Calculations on TiRh₃B (Pm-3m) with r²SCAN yield a mass per unit volume of 9.22 g/cm^3, an energy relative to the most stable decomposition products of 159 meV per atom and a density of states at the Fermi energy of 0.164 per eV per atom.

With r²SCAN, we obtain for Zr₂W₃B₁₄ (P-6m2) a mass per unit volume of 8.60 g/cm^3, an energy of cohesion of 6.88 eV/atom and a density of states at the Fermi energy of 0.172 per eV per atom.

With r2SCAN+rVV10, we obtain for Cs₂PdI₄Cl (Amm2) a mass per unit volume of 4.71 g/cm^3, an energy relative to the most stable decomposition products of 33 meV per atom, an energy of cohesion of 2.78 eV/atom and a density of states at the Fermi energy of 0.14 per eV per atom.

Calculations on CsAgF₆ (R-3) with r2SCAN+rVV10 yield a mass per unit volume of 4.44 g/cm^3, an energy relative to the most stable decomposition products of -39 meV per atom and an energy of cohesion of 2.72 eV/atom.

Calculations on AgPd₃O₃ (Pmm2) with r²SCAN yield a mass per unit volume of 8.48 g/cm^3, an energy relative to the most stable decomposition products of 140 meV per atom, an energy of cohesion of 3.75 eV/atom and a density of states at the Fermi energy of 0.54 per eV per atom.

With r²SCAN, we obtain for CaNi₄In (F-43m) a mass per unit volume of 7.61 g/cm^3, an energy relative to the most stable decomposition products of 22 meV per atom, an energy of cohesion of 4.02 eV/atom and a density of states at the Fermi energy of 0.59 per eV per atom.

With r2SCAN+U, we obtain for Hg₂WO₄ (Pc) a mass per unit volume of 9.71 g/cm^3 and an energy relative to the most stable decomposition products of 23 meV per atom.

With r²SCAN, we obtain for TaWC₂ (P6₃/mmc) a mass per unit volume of 14.82 g/cm^3, an energy relative to the most stable decomposition products of 77 meV per atom, an energy of cohesion of 8.14 eV/atom and a density of states at the Fermi energy of 0.17 per eV per atom.

With r2SCAN+U+rVV10, we obtain for FeW2ReCl12 (P-31m) a mass per unit volume of 4.38 g/cm^3 and an energy relative to the most stable decomposition products of 49 meV per atom.

Calculations on Ba₃Fe₄O₉ (Cm) with r2SCAN+U yield a mass per unit volume of 4.51 g/cm^3.

With r2SCAN+rVV10, we obtain for NaPbBiTe3 (Cm) a mass per unit volume of 6.90 g/cm^3 and an energy of cohesion of 2.96 eV/atom.

Calculations on V4Si2O11 (P-1) with r2SCAN+U yield a mass per unit volume of 4.13 g/cm^3 and an energy relative to the most stable decomposition products of 45 meV per atom.

With r²SCAN, we obtain for MnCoB8 (P21212) a mass per unit volume of 4.59 g/cm^3, an energy relative to the most stable decomposition products of 68 meV per atom, an energy of cohesion of 5.86 eV/atom and a density of states at the Fermi energy of 0.24 per eV per atom.

As measured, HfO2 (monoclinic, P21/c) has a cohesive energy of 7.6959 eV per atom (0 K). As measured, HfO2 (phase not stated) has a density of 10.108 g/cm³ (X-ray diffraction). Calculations on cotunnite HfO₂ (Pnma) with r²SCAN yield a mass per unit volume of 11.76 g/cm^3, an energy relative to the most stable decomposition products of 116 meV per atom and an energy of cohesion of 7.70 eV/atom.

With r2SCAN+U, we obtain for Rb₂MnV₂O₇ (P4₂/mnm) a mass per unit volume of 3.35 g/cm^3 and an energy relative to the most stable decomposition products of -13 meV per atom.

With r2SCAN+U, we obtain for Fe₄CrO₈ (Cm) a mass per unit volume of 4.58 g/cm^3 and an energy relative to the most stable decomposition products of 148 meV per atom.

With r²SCAN, we obtain for LiRhIn₂ (Fm-3m) a mass per unit volume of 8.35 g/cm^3, an energy relative to the most stable decomposition products of -20 meV per atom, an energy of cohesion of 3.45 eV/atom and a density of states at the Fermi energy of 0.35 per eV per atom.

Calculations on CuZr₂Se₄ (Fd-3m) with r²SCAN yield a mass per unit volume of 5.76 g/cm^3, an energy relative to the most stable decomposition products of 54 meV per atom, an energy of cohesion of 4.92 eV/atom and a density of states at the Fermi energy of 0.46 per eV per atom.

Calculations on Hg2Nb3TeS6 (P-62m) with r²SCAN yield a mass per unit volume of 6.67 g/cm^3, an energy relative to the most stable decomposition products of 36 meV per atom, an energy of cohesion of 4.26 eV/atom and a density of states at the Fermi energy of 0.49 per eV per atom.

Calculations on AcPo (Fm-3m) with r2SCAN+rVV10 yield a mass per unit volume of 9.13 g/cm^3, an energy relative to the most stable decomposition products of -53 meV per atom, an energy of cohesion of 4.56 eV/atom and a density of states at the Fermi energy of 0.68 per eV per atom.

Calculations on BiAlBr₆ (P-1) with r2SCAN+rVV10 yield a mass per unit volume of 4.57 g/cm^3, an energy relative to the most stable decomposition products of 1 meV per atom and an energy of cohesion of 2.93 eV/atom.

Calculations on Ac₂MgS₄ (I-42d) with r²SCAN yield a mass per unit volume of 5.69 g/cm^3, an energy relative to the most stable decomposition products of 125 meV per atom and an energy of cohesion of 5.11 eV/atom.

With r²SCAN, we obtain for PdTlSb (P2₁3) a mass per unit volume of 9.66 g/cm^3, an energy relative to the most stable decomposition products of 128 meV per atom, an energy of cohesion of 3.07 eV/atom and a density of states at the Fermi energy of 0.67 per eV per atom.

In experiments on Rb2O (Fm-3m), the cohesive energy is 2.58 eV per atom (heats of formation). In experiments on Rb2O (cubic, Fm-3m), the density is 4 g/cm³ (298 K). Calculations on Rb₂O (P4₂/mnm) with r2SCAN+rVV10 yield a mass per unit volume of 3.51 g/cm^3 and an energy of cohesion of 2.54 eV/atom.

Calculations on Ca3Ni3Pt2O12 (C2/m) with r²SCAN yield a mass per unit volume of 5.69 g/cm^3, an energy relative to the most stable decomposition products of 117 meV per atom and an energy of cohesion of 4.82 eV/atom.

With r²SCAN, we obtain for Na₂MnH₂O (Cc) a mass per unit volume of 2.68 g/cm^3 and an energy of cohesion of 2.98 eV/atom.

Calculations on CsAgCl₃ (I4/mmm) with r²SCAN yield a mass per unit volume of 4.14 g/cm^3, an energy relative to the most stable decomposition products of -37 meV per atom, an energy of cohesion of 2.83 eV/atom and a density of states at the Fermi energy of 0.17 per eV per atom.

With r²SCAN, we obtain for NaPdH (Cmcm) a mass per unit volume of 5.25 g/cm^3, an energy relative to the most stable decomposition products of 68 meV per atom, an energy of cohesion of 2.71 eV/atom and a density of states at the Fermi energy of 0.18 per eV per atom.

Calculations on CsNi₈Bi₈ (P4/m) with r2SCAN+rVV10 yield a mass per unit volume of 9.40 g/cm^3, an energy relative to the most stable decomposition products of 37 meV per atom, an energy of cohesion of 3.59 eV/atom and a density of states at the Fermi energy of 0.62 per eV per atom.

In experiments on B2O3 (Cmc21), the density is 3.11 g/cm³ (B2O3-II). In experiments on B2O3 (phase not stated), the cohesive energy is 3145.7 kJ/mol, or 6.5206 eV per atom (298 K, enthalpy of atomisation at 298.15 K). With r2SCAN+rVV10, we obtain for β-B₂O₃ (Cmc2₁) a mass per unit volume of 3.13 g/cm^3, an energy relative to the most stable decomposition products of -1864 meV per atom and an energy of cohesion of 6.81 eV/atom.

Calculations on ZnGeN₂ (P-4m2) with r²SCAN yield a mass per unit volume of 6.09 g/cm^3, an energy relative to the most stable decomposition products of 49 meV per atom and an energy of cohesion of 3.99 eV/atom.

Calculations on D019 NbCo₃ with r²SCAN yield a mass per unit volume of 9.28 g/cm^3, an energy of cohesion of 5.18 eV/atom and a density of states at the Fermi energy of 0.63 per eV per atom.